DFT results

- Sc$_2$Pd$_3$Sn$_2$ (R3m): r²SCAN reflectance at 450 nm 38 %, reflectance at 550 nm 44 %, reflectance at 633 nm 52 %, reflectance at 650 nm 51 %
- Mn3Pd4Ge (I4/mmm): r²SCAN reflectance at 450 nm 55 %, reflectance at 550 nm 54 %, reflectance at 633 nm 57 %, reflectance at 650 nm 58 %
- PdPtSe$_4$ (C2/m): r2SCAN+rVV10 reflectance at 450 nm 60 %, reflectance at 550 nm 57 %, reflectance at 633 nm 56 %, reflectance at 650 nm 56 %
- HfZrNi (Fmmm): r²SCAN reflectance at 450 nm 54 %, reflectance at 550 nm 59 %, reflectance at 633 nm 64 %, reflectance at 650 nm 65 %
- Mg$_8$Ir$_2$Au (C2/m): r²SCAN reflectance at 450 nm 58 %, reflectance at 550 nm 57 %, reflectance at 633 nm 61 %, reflectance at 650 nm 62 %
- Zr2Ni2Zn (P4/mbm): r²SCAN reflectance at 450 nm 50 %, reflectance at 550 nm 54 %, reflectance at 633 nm 54 %, reflectance at 650 nm 55 %
- Y$_2$ZnIn$_3$ (Pmm2): r²SCAN reflectance at 450 nm 54 %, reflectance at 550 nm 56 %, reflectance at 633 nm 53 %, reflectance at 650 nm 53 %
- Ti$_5$InGa$_4$ (P4/mmm): r²SCAN reflectance at 450 nm 46 %, reflectance at 550 nm 48 %, reflectance at 633 nm 49 %, reflectance at 650 nm 50 %
- Ba$_3$Mg$_3$Zn$_8$ (Immm): r²SCAN reflectance at 450 nm 57 %, reflectance at 550 nm 68 %, reflectance at 633 nm 69 %, reflectance at 650 nm 69 %
- LaNiIn (P$\bar{6}$2m): r²SCAN reflectance at 450 nm 56 %, reflectance at 550 nm 52 %, reflectance at 633 nm 58 %, reflectance at 650 nm 59 %
- inverse Heusler Fe$_2$RuGe: r²SCAN reflectance at 450 nm 46 %, reflectance at 550 nm 60 %, reflectance at 633 nm 66 %, reflectance at 650 nm 65 %
- SrAg$_3$O$_4$ (Pm$\bar{3}$n): r²SCAN reflectance at 450 nm 30 %, reflectance at 550 nm 26 %, reflectance at 633 nm 17 %, reflectance at 650 nm 13 %
- NdCu9Al2 (I41/amd, No. 141): r²SCAN reflectance at 450 nm 56 %, reflectance at 550 nm 60 %, reflectance at 633 nm 73 %, reflectance at 650 nm 75 %
- SrZnGe (P$\bar{6}$m2): r²SCAN reflectance at 450 nm 29 %, reflectance at 550 nm 51 %, reflectance at 633 nm 51 %, reflectance at 650 nm 50 %
- ZrRhZn4 (F-43m): r²SCAN reflectance at 450 nm 53 %, reflectance at 550 nm 53 %, reflectance at 633 nm 57 %, reflectance at 650 nm 57 %
- Ca$_2$MgGa$_6$ (P$\bar{3}$m1): r²SCAN reflectance at 450 nm 65 %, reflectance at 550 nm 64 %, reflectance at 633 nm 63 %, reflectance at 650 nm 65 %
- Hf$_4$GaSi (P4/mcc): r²SCAN reflectance at 450 nm 45 %, reflectance at 550 nm 44 %, reflectance at 633 nm 46 %, reflectance at 650 nm 48 %
- BaIn2Sn9 (R-3m): r²SCAN reflectance at 450 nm 76 %, reflectance at 550 nm 71 %, reflectance at 633 nm 73 %, reflectance at 650 nm 73 %
- Sr2InGa4Al3 (P-4m2): r²SCAN reflectance at 450 nm 64 %, reflectance at 550 nm 58 %, reflectance at 633 nm 59 %, reflectance at 650 nm 58 %
- ErNiB$_4$ (Pbam): r²SCAN reflectance at 450 nm 38 %, reflectance at 550 nm 37 %, reflectance at 633 nm 42 %, reflectance at 650 nm 42 %
- Au2InGeTe4 (I-4): r2SCAN+rVV10 reflectance at 450 nm 35 %, reflectance at 550 nm 36 %, reflectance at 633 nm 40 %, reflectance at 650 nm 40 %
- Ca$_2$Pt$_6$Ge (C2/m): r²SCAN reflectance at 450 nm 53 %, reflectance at 550 nm 59 %, reflectance at 633 nm 65 %, reflectance at 650 nm 65 %
- fcc potassium metal: r²SCAN reflectance at 450 nm 86 %, reflectance at 550 nm 92 %, reflectance at 633 nm 93 %, reflectance at 650 nm 94 %
- Hf$_3$Pd (P4/mmm): r²SCAN reflectance at 450 nm 54 %, reflectance at 550 nm 61 %, reflectance at 633 nm 65 %, reflectance at 650 nm 65 %